First-principles data

r²SCAN predicts that rhombohedral La3Ru2 (R-3c) has an interband contribution to ε2 at 3 eV of 19 and an interband contribution to ε2 at 5 eV of 7.1. rSCAN gives trigonal Mo2Ru3 (P3m1) (P = 8 GPa) a computed bandgap energy of 0.00 eV. HSE gives the (11-1) surface of Fe2(OH)3Cl (C2/m) (ending in Cl over OH, from the bulk band edges) a VBM depth below vacuum of 5.21 eV. HSE predicts that a Ge–Al defect pair (GeY–AlY) in cubic Y2O3 (remark: the host may rearrange around Al_Y–Ge_Y(+3)) has an association energy for (Al_Y–Ge_Y) (q = +3) formed from Al_Y (q = +2) + Ge_Y (q = +1) (energy cost of separating the pair) of 0.41 eV. PBEsol+U gives tetragonal Sr2Cu3O4Cl2 (I4/mmm) a centre of the most intense infrared absorption band of 472 cm-1, an IIR of the strongest band of 1878 km/mol, a total integrated IR intensity of 4819 km/mol and a highest polar LO phonon frequency of 646 cm-1. HSE gives trigonal Ta10Ge7(10-10) (P-31m) (film thickness 13.4 Å) a density of states within about 0.2 eV of the Fermi energy of 0.460 states/eV per atom. PBE0 predicts that an Y–Sc defect pair (YZr–ScHf) in HfZrO4 (Pc) (long-range-ordered alloy) (remark: the host may rearrange around Sc_Hf–Y_Zr(+1); the host may rearrange around Sc_Hf(+1)) has an association energy for (Sc_Hf–Y_Zr) (q = +1) formed from Sc_Hf (q = +1) + Y_Zr (q = 0) (energy cost of separating the pair) of 0.92 eV. HSE06+D3 gives a free-standing 2D crystal of orthorhombic GaSeF (Pnnm) (1 ML) a VBM depth below vacuum of 8.38 eV. SOGGA predicts that monoclinic GaAlBiSb (Cc) has a lowest zone-centre optic mode frequency (negative when imaginary) of 37.53 cm-1. HSE gives monoclinic K3ErCl6 (P21/c) (remark: 4f levels left out) a computed minimum direct band gap of 6.70 eV. r2SCAN+rVV10 predicts that monoclinic ScTaO3S (C2/m) has a computed bandgap energy of 2.56 eV. r²SCAN predicts that triclinic LaNi4O(AsO3)(AsO4)2 (P1) has a D_calc of 5.37 g/cm³, a formation energy ΔEcp relative to the most competing phases of 150 meV per atom and an atomisation energy per atom of 4.78 eV per atom. r2SCAN+SOC gives tetragonal Hf4RhCu(110) (P4/mmm) (film thickness 9.0 Å) a work function Φ of 3.99 eV. GGA-PBEsol predicts that Ba3Sc4O9 (R-3) has a mean atomic volume of 14.1 A^3/atom. r2SCAN and r2SCAN+rVV10 gives trigonal Mo2TeS3 (P3m1) an optical permittivity ε_opt of 13.5, an ε_ion of 0.57, a refractive index n of 3.67, an optical anisotropy Δn of 1.509, an electronic zero-frequency reflectivity R(0) of 0.327 and an αel of 22.8 Å³ per formula unit. r²SCAN predicts that monoclinic Sc6SiS5 (C2/m) has a rigidity modulus of 61.9 GPa, a Young's modulus of 153 GPa, a Poisson's ratio of 0.24, a D_calc of 3.48 g/cm³, a bulk modulus under hydrostatic loading of 97.9 GPa and a Ranganathan–Ostoja-Starzewski anisotropy index of 0.66. r2SCAN shifted to the HSE06 gap gives KGe (I41/acd) a no(589 nm) of 4.00 and a n (E ∥ c, λ = 589 nm) of 4.16. r²SCAN predicts that tetragonal MgHf2FeIr2Al2 (P-4m2) has a density of states at the Fermi energy of 0.45 per eV per atom. r²SCAN predicts that monoclinic RaPd2S4 (P21/m) has a Pd 4d orbital occupancy per atom of 8.9, a DOS-weighted average of E − E_VBM over occupied Pd 4d states of -2.50 eV, a S 3p orbital occupancy per atom of 4.6 and a DOS-weighted average of E − E_VBM over occupied S 3p states of -3.05 eV. MGGAC predicts that hexagonal Ti4AuInN2 (P-6m2) has a density of states within about 0.2 eV of the Fermi energy of 0.514 states/eV per atom. HSE gives Cs2UO2(P2O7) (Pmmn) a computed minimum direct band gap of 4.36 eV, a computed band gap with SOC of 4.15 eV and a computed Eg^dir (with SOC) of 4.15 eV. r²SCAN predicts that orthorhombic Ca2Au3In4 (Pnma) has a B0 of 68 GPa. HSE gives a neutral Mg vacancy in SrMg3Ag2 (P6/mmm) (36-atom cell) a density of states within about 0.4 eV of the Fermi energy of 0.449 states/eV per atom. r²SCAN gives monoclinic FeCo6Ge3 (P21/m) a plasma frequency ωp of 4.13 eV, a root mean square (RMS) electron velocity on the Fermi surface of 4.31 ×10⁵ m/s, a λ × ρ0 of 17.2 ×10⁻¹⁶ Ω m², a smallest intraband plasma frequency of 3.85 eV, a highest plasma frequency ωp in any direction of 4.33 eV and a ρλ product along the best axis of 15.5 ×10⁻¹⁶ Ω m².